IrAl4Ge (I41/amd) by PBEsol + spin-orbit coupling -> T<sub>c</sub> assuming an effective Coulomb repulsion μ* of 0.10 0.23 K, T<sub>c</sub> assuming an effective Coulomb repulsion μ* of 0.16 0.00 K
ScCd3 (P63/mmc) by DFT-r2SCAN -> T<sub>c</sub> assuming an effective Coulomb repulsion μ* of 0.10 0.00 K, T<sub>c</sub> assuming an effective Coulomb repulsion μ* of 0.16 0.00 K
YRu4Sn6 (I-42m) by PBEsol + spin-orbit coupling -> T<sub>c</sub> assuming an effective Coulomb repulsion μ* of 0.10 0.67 K, T<sub>c</sub> assuming an effective Coulomb repulsion μ* of 0.16 0.11 K
Cu<sub>2</sub>Sb (dicopper antimonide) (P4/nmm) by PBEsol + spin-orbit coupling -> T<sub>c</sub> assuming an effective Coulomb repulsion μ* of 0.10 0.10 K, T<sub>c</sub> assuming an effective Coulomb repulsion μ* of 0.16 0.00 K
Nb<sub>2</sub>W<sub>3</sub>Mo<sub>2</sub> (R-3m) by PBEsol + spin-orbit coupling -> T<sub>c</sub> assuming an effective Coulomb repulsion μ* of 0.10 0.00 K, T<sub>c</sub> assuming an effective Coulomb repulsion μ* of 0.16 0.00 K
mitrofanovite Pt<sub>3</sub>Te<sub>4</sub> (R-3m) by PBEsol + spin-orbit coupling -> T<sub>c</sub> assuming an effective Coulomb repulsion μ* of 0.10 0.00 K, T<sub>c</sub> assuming an effective Coulomb repulsion μ* of 0.16 0.00 K
Ta<sub>3</sub>W (P4/mmm) by DFT-r2SCAN -> T<sub>c</sub> assuming an effective Coulomb repulsion μ* of 0.10 5.3 K, T<sub>c</sub> assuming an effective Coulomb repulsion μ* of 0.16 2.7 K
Ti3GaN (Cmcm) by DFT-r2SCAN -> T<sub>c</sub> assuming an effective Coulomb repulsion μ* of 0.10 0.76 K, T<sub>c</sub> assuming an effective Coulomb repulsion μ* of 0.16 0.00 K
Cu3Au-type PdCu<sub>3</sub> by DFT-r2SCAN -> T<sub>c</sub> assuming an effective Coulomb repulsion μ* of 0.10 0.00 K, T<sub>c</sub> assuming an effective Coulomb repulsion μ* of 0.16 0.00 K
ThNi<sub>2</sub>H<sub>2</sub> (P6/mmm) by PBEsol + spin-orbit coupling -> T<sub>c</sub> assuming an effective Coulomb repulsion μ* of 0.10 1.3 K, T<sub>c</sub> assuming an effective Coulomb repulsion μ* of 0.16 0.35 K
SrPtGe<sub>3</sub> (I4mm) by DFT-r2SCAN -> T<sub>c</sub> assuming an effective Coulomb repulsion μ* of 0.10 0.99 K, T<sub>c</sub> assuming an effective Coulomb repulsion μ* of 0.16 0.19 K
Sc<sub>8</sub>Te (P-62m) by DFT-r2SCAN -> T<sub>c</sub> assuming an effective Coulomb repulsion μ* of 0.10 0.48 K, T<sub>c</sub> assuming an effective Coulomb repulsion μ* of 0.16 0.00 K